DFT results

r²SCAN predicts that a random mixed crystal of (In0.104Al0.896)2O3 (R-3c) has an E_mix of 49.2 meV/atom, an alloy interaction parameter of 1.317 eV per shared site, a calculated density of 4.47 g/cm³ and a departure of the cell volume from Vegard's law (positive if larger) of 0.5 %. r²SCAN predicts that a random mixed crystal of (Al0.625As0.375)2O3 (R-3c) (remark: The cell didn't keep the structure that is given, since its atoms moved up to 2.1 Å from their sites, so its values are those of a distorted form; The semilocal gap was 0.09 eV narrower at other k-points than at the end members' valleys, so the gap is too wide by about that) has an E_mix of 156.7 meV/atom, an alloy interaction parameter of 1.671 eV per shared site, a calculated density of 3.84 g/cm³ and a departure of the cell volume from Vegard's law (positive if larger) of -0.1 %. r²SCAN predicts that a random mixed crystal of Y5Ge1.5Si1.5 (P63/mcm) has an E_mix of -0.3 meV/atom, an alloy interaction parameter of -0.003 eV per shared site, a calculated density of 4.95 g/cm³ and a departure of the cell volume from Vegard's law (positive if larger) of 0.0 %. r2SCAN+U gives a random mixed crystal of NiW0.375Mo0.625O4 (P2/c) an E_mix of -0.2 meV/atom, an alloy interaction parameter of -0.006 eV per shared site, a net magnetic spin moment μ_spin of 0.00 Bohr magnetons per atom, a calculated density of 6.54 g/cm³ and a departure of the cell volume from Vegard's law (positive if larger) of -0.1 %. r²SCAN gives a random alloy of CuW0.625Mo0.375O4 (P-1) an E_mix of 0.6 meV/atom, an alloy interaction parameter of 0.014 eV per shared site, a net magnetic spin moment μ_spin of 0.00 Bohr magnetons per atom, a calculated density of 6.93 g/cm³ and a departure of the cell volume from Vegard's law (positive if larger) of -0.1 %. r²SCAN gives a random mixed crystal of Sr0.25Ba0.75Bi2Ta2O9 (I4/mmm) (remark: The cell didn't keep the structure that is given, since the atoms of one kind of site moved 0.51 Å together, so its values are those of a distorted form) an E_mix of -16.7 meV/atom, an alloy interaction parameter of -1.245 eV per shared site, a calculated density of 8.79 g/cm³ and a departure of the cell volume from Vegard's law (positive if larger) of 3.8 %. r²SCAN predicts that a random mixed crystal of Ni3Si0.25Fe0.75 (Pm-3m) has an E_mix of 14.3 meV/atom, an alloy interaction parameter of 0.305 eV per shared site, a net magnetic spin moment μ_spin of 1.06 Bohr magnetons per atom, a calculated density of 8.68 g/cm³ and a departure of the cell volume from Vegard's law (positive if larger) of 0.2 %. r²SCAN predicts that a random mixed crystal of Ti0.75Sn0.25S2 (Fd-3m) has an E_mix of 36.1 meV/atom, an alloy interaction parameter of 0.578 eV per shared site, a calculated density of 3.44 g/cm³ and a departure of the cell volume from Vegard's law (positive if larger) of 1.1 %. r2SCAN+rVV10 gives a random mixed crystal of BN0.964Sb0.036 (P21/m) (remark: The cell didn't keep the structure that is given, since its atoms moved up to 2.7 Å from their sites and it was strained by 63%, so its values are those of a distorted form) an E_mix of 61.8 meV/atom, an alloy interaction parameter of 3.588 eV per shared site, a calculated density of 2.36 g/cm³ and a departure of the cell volume from Vegard's law (positive if larger) of 56.8 %. r²SCAN predicts that a random mixed crystal of Fe0.5Mo0.5 (Im-3m) has an E_mix of 152.2 meV/atom, an alloy interaction parameter of 0.609 eV per shared site, a net magnetic spin moment μ_spin of 1.19 Bohr magnetons per atom, a calculated density of 9.14 g/cm³ and a departure of the cell volume from Vegard's law (positive if larger) of 1.2 %. r²SCAN predicts that a random mixed crystal of Sr0.629Ba0.371O2 (I4/mmm) has an E_mix of 9.9 meV/atom, an alloy interaction parameter of 0.128 eV per shared site, a calculated density of 5.01 g/cm³ and a departure of the cell volume from Vegard's law (positive if larger) of 2.5 %. r2SCAN+rVV10 gives a random mixed crystal of Hf0.889Zr0.111Se2 (P-3m1) an E_mix of 0.2 meV/atom, an alloy interaction parameter of 0.005 eV per shared site, a calculated density of 7.16 g/cm³ and a departure of the cell volume from Vegard's law (positive if larger) of 0.0 %. r²SCAN gives a random mixed crystal of Ag1.875Cu1.125PS4 (Pmn21) an E_mix of 16.6 meV/atom, an alloy interaction parameter of 0.189 eV per shared site, a calculated density of 4.56 g/cm³ and a departure of the cell volume from Vegard's law (positive if larger) of -0.4 %. r²SCAN predicts that a random mixed crystal of Ta3.75V1.25Ge3 (I4/mcm) has an E_mix of 21.3 meV/atom, an alloy interaction parameter of 0.181 eV per shared site, a net magnetic spin moment μ_spin of 0.00 Bohr magnetons per atom, a calculated density of 12.57 g/cm³ and a departure of the cell volume from Vegard's law (positive if larger) of 0.5 %. r²SCAN predicts that a random mixed crystal of Ca0.375Sr0.625SiO3 (P-1) has an E_mix of 3.1 meV/atom, an alloy interaction parameter of 0.066 eV per shared site, a calculated density of 3.58 g/cm³ and a departure of the cell volume from Vegard's law (positive if larger) of 0.1 %. r2SCAN+U predicts that a random mixed crystal of Ni0.625Cr0.375O (Fm-3m) (remark: The cell didn't keep the structure that is given, since it was strained by 9%, so its values are those of a distorted form) has an E_mix of 56.6 meV/atom, an alloy interaction parameter of 0.483 eV per shared site and a calculated density of 6.01 g/cm³.